DFT results

[r2SCAN+rVV10 with HSE06 band edges] F-43m TiCoSb(100) on I-42d MgGeP2(001): valence band step from the substrate to the film = 0.51 eV, conduction band step from the substrate to the film = -0.17 eV